Simulation summary

We ran PBEsol+DMFT on InCoSc₂ in No. 123 and found that its γ_el is 10.152 mJ/(mol K²).
We ran r2SCAN+rVV10 on Pd₂BaGeSe₄ in No. 121 and found that its energy above the convex hull is 118 meV/atom, its atomisation energy per atom is 4.06 eV/atom, its density of states at the Fermi level is 0.20 per eV per atom, its bare electronic specific heat coefficient γ is 3.84 mJ/(mol K²) and its crystal density is 6.34 g/cm^3.
We ran r2SCAN on RhLiNaCl₆ in No. 163 and found that its energy above the convex hull is 45 meV/atom, its atomisation energy per atom is 3.05 eV/atom, its density of states at the Fermi level is 0.52 per eV per atom, its bare electronic specific heat coefficient γ is 11.07 mJ/(mol K²) and its crystal density is 2.84 g/cm^3.
We ran r2SCAN on CuGaGe in F-43m and found that its frequency of the lowest Γ-point optical mode (negative values denote imaginary frequencies) is 143.8 cm⁻¹, its mean linear thermal expansivity at room temperature is 16.89 ppm/°C, its average Grüneisen parameter at room temperature is 1.958, its heat capacity at room temperature under constant pressure is 74.40 J/(mol K) and its entropy at 298.15 K is 111.84 J/(mol K).
We ran r2SCAN on MoCr2 in Fd-3m and found that its energy above the convex hull is 305 meV/atom, its atomisation energy per atom is 3.90 eV/atom, its density of states at the Fermi level is 1.38 per eV per atom, its bare electronic specific heat coefficient γ is 9.75 mJ/(mol K²) and its crystal density is 8.57 g/cm^3.
When Ga₂Co₂La in No. 139 is calculated with PBEsol+DMFT, the γ_el is 7.645 mJ/(mol K²).
When Zn₄Ca₂Sr in No. 71 is calculated with r2SCAN, the energy above the convex hull is 28 meV/atom, the atomisation energy per atom is 1.94 eV/atom, the density of states at the Fermi level is 0.84 per eV per atom, the bare electronic specific heat coefficient γ is 13.79 mJ/(mol K²) and the crystal density is 3.96 g/cm^3.
When CdMg₅Fe in No. 40 is calculated with PBEsol+DMFT (remark: not the ground state), the γ_el is 23.653 mJ/(mol K²).
When epsilon-TiO ((0001) biaxial strain, ε = +1.5%) is calculated with PBEsol+DMFT, the γ_el is 0.624 mJ/(mol K²).
We ran PBEsol+DMFT on WVO₅ in No. 15 and found that its γ_el is 12.103 mJ/(mol K²).
When a (110)-oriented surface of CoRh₈ in No. 139 (11.3 Å thick film) is calculated with PBEsol+DMFT (remark: not the ground state), the γ_el is 48.519 mJ/(mol K²).
When Te₇₂In₁₆P₁₂ glass is calculated with r2SCAN+rVV10 (remark: a learned potential made the glass), the vibrational contribution to the entropy at room temperature is 5.72 k_B per atom and the phonon zero-point energy is 20.9 meV/atom.
We ran r2SCAN+U on SrNiPuO6 in C2/c and found that its isochoric heat capacity C_V at T = 50 K is 32.4 J/(mol K), its isochoric heat capacity C_V at T = 100 K is 78.3 J/(mol K), its isochoric heat capacity C_V at T = 200 K is 144.0 J/(mol K), its isochoric heat capacity C_V at T = 298 K is 177.3 J/(mol K), its isochoric heat capacity C_V at T = 600 K is 210.6 J/(mol K) and its isochoric heat capacity C_V at T = 1000 K is 218.7 J/(mol K).
When NiCoWMo in No. 123 (superlattice period 2 + 2) is calculated with PBEsol+DMFT, the γ_el is 11.404 mJ/(mol K²).
When PtCo2Ni2Al5 in R3m is calculated with PBEsol+DMFT, the γ_el is 24.45 mJ/(mol K²).
When ZnCuPd in No. 11 is calculated with r2SCAN, the energy above the convex hull is 105 meV/atom, the atomisation energy per atom is 3.45 eV/atom, the density of states at the Fermi level is 0.34 per eV per atom, the bare electronic specific heat coefficient γ is 2.43 mJ/(mol K²) and the crystal density is 9.81 g/cm^3.